MgBeSi2P4 in I-4, Si on Be's site
functional: r2SCAN with HSE06 band edges
remark: further charges may be stable
ε(2+/+) − E_v: 1.37 eV
E_c − ε(2+/+): 0.61 eV
ε(+/0) − E_v: 1.84 eV
E_c − ε(+/0): 0.14 eV

CuHg2AlSe4 in I-4, Hg vacancy, site 2c at 0 0.5 0.25
functional: r2SCAN+rVV10 with HSE06 band edges
ε(0/-) − E_v: 0.02 eV
E_c − ε(0/-): 0.85 eV
ε(-/2-) − E_v: 0.09 eV
E_c − ε(-/2-): 0.78 eV

tetragonal F2HK, substitutional sulfur on the fluorine site
functional: r2SCAN with HSE06 band edges
remark: further charges may be stable
ε(3+/2+) − E_v: 2.98 eV
E_c − ε(3+/2+): 6.41 eV
ε(2+/+) − E_v: 3.21 eV
E_c − ε(2+/+): 6.18 eV
ε(+/0) − E_v: 3.90 eV
E_c − ε(+/0): 5.49 eV

Ge2Lu2O7 in P-1, no. 2, native germanium interstitial
functional: DD-RSH-CAM
ε(4+/2+) − E_v: 3.75 eV
E_c − ε(4+/2+): 3.17 eV
ε(2+/0) − E_v: 4.63 eV
E_c − ε(2+/0): 2.28 eV
ε(0/2-) − E_v: 5.93 eV
E_c − ε(0/2-): 0.98 eV

ScSe3Si in R-3, no. 148, substitutional arsenic on the selenium site
functional: r2SCAN+rVV10 with HSE06 band edges
ε(0/-) − E_v: 1.06 eV
E_c − ε(0/-): 0.97 eV

amorphous ZrSiO4, copper in an interstitial position, averaged over sites
functional: r2SCAN
remark: the same calculation in HSE06 failed its lab check; a learned potential made the glass
ε(3+/2+) − E_v: -0.26 eV
ε(2+/+) − E_v: 1.13 eV
ε(+/0) − E_v: 3.91 eV
ε(0/-) − E_v: 3.64 eV
ε(+/-) − E_v: 3.78 eV

sulvanite-type Cu3TaTe4, tantalum on the copper site
functional: r2SCAN+rVV10 with HSE06 band edges
ε(2+/+) − E_v: 0.09 eV
E_c − ε(2+/+): 1.62 eV
ε(+/0) − E_v: 0.79 eV
E_c − ε(+/0): 0.93 eV
ε(0/-) − E_v: 1.40 eV
E_c − ε(0/-): 0.32 eV

stannite-type CuInSe4Zn2, substitutional magnesium on the copper site
functional: HSE06
ε(+/0) − E_v: 1.42 eV
E_c − ε(+/0): 0.01 eV

HfLiRbS3 in Cmcm, no. 63, substitutional magnesium on the lithium site
functional: DD-RSH-CAM
remark: further charges may be stable
ε(+/0) − E_v: 3.11 eV
E_c − ε(+/0): 0.02 eV

baddeleyite (O2Zr), substitutional fluorine on the oxygen site next to a vacancy on the oxygen sublattice
functional: r2SCAN
remark: at or just beyond a band edge in HSE06
ε(-/2-) − E_v: 4.35 eV

S4SrY2 in Cmcm, no. 63, substitutional chlorine on the sulfur site, Wyck. 4c, x/a = 0, y/b = 0.45, z/c = 0.25
functional: r2SCAN+rVV10 with HSE06 band edges
ε(+/0) − E_v: 2.22 eV
E_c − ε(+/0): 0.02 eV

O3PdSe in P21/m, no. 11, substitutional chlorine on the oxygen site, Wyckoff position 4f (0.3, 0.54, 0.29)
functional: r2SCAN+rVV10 with HSE06 band edges
remark: further charges may be stable
ε(+/0) − E_v: 1.18 eV
E_c − ε(+/0): 1.66 eV